Crystal; Symmetry; Case; Method; Remark; Result
K3Tl3CrBr8; C2/m, no. 12; -; r²SCAN+U+rVV10; -; "valence band effective density of states Nv at 300 K 2.4e+20 per cm³; E(VB) − E(VB−1) in the spin channel of the valence-band maximum 0.72 eV; magnitude of the VBM offset between spin channels 0.96 eV"
LiBa3RuIrO9; P63mc; -; DFT (r2SCAN); -; "magnitude of ms(Ru) with SOC 1.29 μ_B; magnitude of ms(Ir) with SOC 0.93 μ_B; total ms (with SOC) 0.12 μB per formula unit"
C14H8O2; P21/c, no. 14; -; rVV10; -; average electron effective mass 2.79 m0
Ca2SnO4; Pbam, no. 55; V_{O} defect, Wyckoff site 4g, x = 0.23, y = 0.05, z = 0, growth conditions minimizing the defect's E_form; r²SCAN with HSE06 band edges; further charges may be stable; formation energy for EF in the middle of the band gap 0.70 eV
NaPr3Ge4O13; P-1, no. 2; -; DFT (r2SCAN); -; "Bader volume averaged over Na sites 8.5 Å³; Bader volume averaged over Pr sites 17.0 Å³; Bader volume averaged over Ge sites 7.8 Å³; Bader volume averaged over O sites 14.8 Å³"
Cs3Ce3PuSe8; R-3m, no. 166; -; r²SCAN+rVV10; -; magnetic moment 0.5 μ_B/atom
ordered W0.25Mo0.75B; Imm2, no. 44; -; DFT (r2SCAN); metallic, and in good metals electrons carry most of the heat; "K/μ 1.53; vl 7.76 km s⁻¹; S-wave velocity VS 4.59 km s⁻¹; Debye velocity 5.08 km s⁻¹; Debye temp. 695 K; κ_min 2.0 W/m-K"
KCe2Ag3S6; C2/m, no. 12; -; hybrid DFT (HSE06); -; theoretical band gap 1.3 eV
MnCrV4O12; P1; -; r²SCAN+U; -; "hole band mass in a direction inclined at 12° to [001] 1.4 m0; effective hole mass along a direction tilted 18° from the normal to the b–c plane 4.0 m0"
Eu2ZnSi2O7; P-421m, no. 113; -; hybrid DFT (HSE06); -; theoretical minimum direct band gap 2.10 eV
SrAl4S7; C2/c, no. 15; -; SevenNet-l3i5 (machine-learned potential); -; formation energy per atom -1.3 eV/atom
CaAu2InGa; P4/nmm; -; DFT (r2SCAN); -; "imaginary part of the interband dielectric function at 0.5 eV 97; imaginary part of the interband dielectric function at 0.75 eV 65; imaginary part of the interband dielectric function at 1 eV 37; imaginary part of the interband dielectric function at 1.25 eV 26; imaginary part of the interband dielectric function at 1.5 eV 22; imaginary part of the interband dielectric function at 2 eV 14"